Calculated properties

- double perovskite Sr2AlTaO6 in Fm-3m: DFT (r2SCAN) (remark: doubtful: two programs disagree under PBEsol) extinction coefficient k at 193 nm 0.835